DFT results

cobalt gallium germanide (Co2GaGe2) (No. 15) by r²SCAN → field gradient Vzz (Ga) 15.5 ×10²¹ V/m², field gradient's asymmetry (Ga) 0.40, quadrupole coupling size (Ga) 64.3 MHz, highest NQR line (Ga) 33.0 MHz, field gradient Vzz (Ge) -15.1 ×10²¹ V/m², field gradient's asymmetry (Ge) 0.16
thallium scandium sulfide (Tl5ScS4) (No. 12) by r2SCAN+rVV10 → field gradient Vzz (Sc) -0.64 ×10²¹ V/m², field gradient's asymmetry (Sc) 0.56, quadrupole coupling size (Sc) 3.43 MHz, highest NQR line (Sc) 0.710 MHz
MgInBi2 intermetallic (No. 123) by r2SCAN+rVV10 → field gradient Vzz (Mg) -0.25 ×10²¹ V/m², field gradient's asymmetry (Mg) 0.00, quadrupole coupling size (Mg) 1.21 MHz, highest NQR line (Mg) 0.364 MHz, field gradient Vzz (In) 0.28 ×10²¹ V/m², field gradient's asymmetry (In) 0.00
Zr5TaSi4 (P4/m) by r²SCAN → field gradient Vzz (Ta) 5.36 ×10²¹ V/m², field gradient's asymmetry (Ta) 0.00, quadrupole coupling size (Ta) 411 MHz, highest NQR line (Ta) 88.0 MHz, field gradient Vzz (Si) 1.95 ×10²¹ V/m², field gradient's asymmetry (Si) 0.48
ZrTi2Ir2In3 intermetallic (No. 38) by r²SCAN → field gradient Vzz (Zr) 10.8 ×10²¹ V/m², field gradient's asymmetry (Zr) 0.41, quadrupole coupling size (Zr) 45.9 MHz, highest NQR line (Zr) 13.4 MHz, field gradient Vzz (Ti) 5.18 ×10²¹ V/m², field gradient's asymmetry (Ti) 0.41
LiPaCSe (R-3m) by r²SCAN → field gradient Vzz (Se) 4.28 ×10²¹ V/m², field gradient's asymmetry (Se) 0.00
copper chromium tantalum sulfide (CuCrTaS4) (No. 74) by r²SCAN → field gradient Vzz (Cu) 1.13 ×10²¹ V/m², field gradient's asymmetry (Cu) 0.74, quadrupole coupling size (Cu) 6.03 MHz, highest NQR line (Cu) 3.28 MHz, field gradient Vzz (Cr) -1.62 ×10²¹ V/m², field gradient's asymmetry (Cr) 0.77
LaAg10Zn2 (Fmmm) by r²SCAN → field gradient Vzz (La) -1.78 ×10²¹ V/m², field gradient's asymmetry (La) 0.95, quadrupole coupling size (La) 8.89 MHz, highest NQR line (La) 1.72 MHz, field gradient Vzz (Zn) -1.90 ×10²¹ V/m², field gradient's asymmetry (Zn) 0.09